Calculated properties

crystal, symmetry, case, functional, remark, result
Na₄MnSbO₆, "P1, #1", -, r²SCAN+U, -, magnitude of the Sb quadrupole coupling constant 89.4 MHz; position of the highest-frequency peak in the antimony NQR spectrum 26.4 MHz
CoPtO₄, "I4₁md, #109", spins antiparallel between neighbouring (001) planes, GGA-PBEsol, -, volume per atom 9.7 Å3/atom
Li₂Mo₃Te₄, "P1̄, #2", neutral vacancy on the Te sublattice, r²SCAN, -, vacancy-induced change in total magnetic moment 0.00 μ_B
Ce(IO₃)₃, "P2₁/c, #14", -, r²SCAN, -, net spin moment 0.08 μB/atom
NaMn(SO₄)₂, "P1̄, #2", -, HSE, -, calculated direct gap Eg^dir 2.96 eV
CaBi3O6, R-3, holes, r²SCAN + spin-orbit coupling, "The undoped crystal's own electrons and holes change the coefficient by 10 μV/K or more up to 10²¹ per cm³ at 300 K, up to 10²¹ at 600 K and up to 10²¹ at 900 K, and the second set's often at heavier doping and lower temperature too. Those values hang on the overlap, and on giving electrons and holes the same relaxation time. r2SCAN can close a real gap. HSE06 gives these bands no gap", peak τ-scaled power factor σS²/τ at room temperature 1.4 ×10¹⁰ W/(m K² s); peak τ-scaled power factor σS²/τ at 600 K 3.7 ×10¹⁰ W/(m K² s); peak τ-scaled power factor σS²/τ at 900 K 5.4 ×10¹⁰ W/(m K² s)
Na2La(CO3)(PO4), P21/m, -, r²SCAN shifted to the HSE06 gap, -, photon energy hν at the 1 per micron onset of direct absorption 6.30 eV; calculated absorption onset energy minus bandgap 0.27 eV; photon energy hν at the 10 per micron onset of direct absorption 7.36 eV; 589 nm absorption coefficient due to k-conserving transitions 0.00 per μm; theoretical maximum power conversion efficiency of a 0.5 μm thick solar cell from direct absorption 0.0 %
SnWO4, P2/c, -, r²SCAN, -, average electron effective mass 2.50 m_0
ZnTe (zinc telluride), -, vacancy on the Te sublattice, HSE, v_Te can rearrange into a lower defect, metastable ε(+1/+2) − Ev 1.56 eV; metastable Ec − ε(+1/+2) 0.67 eV; metastable ε(0/+1) − Ev 0.57 eV; metastable Ec − ε(0/+1) 1.67 eV
Sc₂TeSe₂, "Immm, #71", -, "AMSET without the carriers' screening of phonons (r²SCAN's bands fitted to HSE06's, with spin-orbit coupling)", -, "μh (AMSET, 600 K) 55 cm² V⁻¹ s⁻¹; p-type PF_max (AMSET, 600 K) 7.0 μW/(cm K²); thermoelectric power from AMSET for 10¹⁹ holes/cm³ at 600 K 233 μV/K; ZT_max (p-type, T = 600 K, κph assumed) 0.25; μh (AMSET, 600 K, second-best axis) 40 cm² V⁻¹ s⁻¹; 1/τ_POP (holes, pure crystal, 600 K) 103.2 per ps"
Zr₅AgSn₃, "P6₃/mcm, #193", "(0001) slab, top layer half a layer of Zr₂Ag, then Zr₃Sn₃", r²SCAN, -, azimuthally averaged tensile surface stress 1.4 N/m
Cu₃P₄S₃I₃, "Pnma, #62", -, r²SCAN + spin-orbit coupling, -, valence-band spin splitting Δv 0.00 meV; α (VB spin splitting) 0.00 eV Å; energy separation of the spin-split conduction bands 0.00 meV; spin-splitting coefficient αCB 0.00 eV Å
BaSr2As2, P-3m1, -, r²SCAN, -, density ρ 4.21 g/cc; cohesion energy 3.63 eV per atom
Ag in contact with HfSiO₄, -, -, r²SCAN, a learned potential made the glass; this method failed a lab check: effective work function on HfO₂, effective work function 4.17 eV
MnTiV₂O₆, "P1, #1", -, r²SCAN+U, -, heat of formation -2.65 eV per atom
GaAl₃Sb₄, "Pm, #6", -, GGA-PBEsol, -, volume per atom 29.1 Å3/atom
Li₂La₂Rh₄B, "I4/mmm, #139", -, r²SCAN, -, EFG Vzz (Li) -0.16 ×10²¹ V/m²; Li-site field-gradient asymmetry parameter 0.00; magnitude of the Li quadrupole coupling constant 0.159 MHz; position of the highest-frequency peak in the lithium NQR spectrum 0.079 MHz; EFG Vzz (La) -1.14 ×10²¹ V/m²; La-site field-gradient asymmetry parameter 0.00
TiNb2Ge6, C222, -, r²SCAN+SOC, -, heat of formation -0.36 eV per atom
Ca₃GaN₃, "P6₃/m, #176", -, r²SCAN, -, first moment of the normalized calcium partial phonon density of states 217 cm⁻¹; first moment of the normalized gallium partial phonon density of states 222 cm⁻¹; first moment of the normalized nitrogen partial phonon density of states 424 cm⁻¹
hexagonal FeGe, P6/mmm, -, HSE, -, lowest zone-centre optic mode frequency (negative when imaginary) 94.36 cm⁻¹
CdI2-type silicon(IV) sulfide, -, T = 600 K, r²SCAN+rVV10, -, "median heat-carrier speed in the most thermally conductive direction 3.9 km/s; median phonon lifetime (heat-carrying modes, κ_max direction) 2.2 ps"
WMo₃, "P4/mmm, #123", "neutral W-on-Mo antisite (next to 4 Mo and 4 W), 32 atoms/cell", r²SCAN, -, average outward displacement of the defect's nearest neighbors 0.003 angstrom; maximum change in position of a host atom 0.003 angstrom
Au₅Sb₄, "I4/m, #87", -, r²SCAN+rVV10, -, unscreened free-carrier plasma energy ħω_p 5.50 eV; minimum Drude plasma frequency over polarization directions 4.03 eV; first (lowest) plasmon energy 10.69 eV; LSPR quality factor −ε′/ε″ (λ = 633 nm) 0.69; solar absorptance at zero transmittance 28 %; luminous transmittance T_lum for a 10 nm thin film 21 %
AsSeI, "P2₁/c, #14", T = 300 K, r²SCAN+rVV10, -, κL along a in a single 100 nm grain 0.44 W/m-K; intragrain lattice thermal conductivity along b for a grain size of 100 nm 1.7 W/m-K; grain-interior phonon thermal conductivity parallel to c at 100 nm grain size 0.42 W/m-K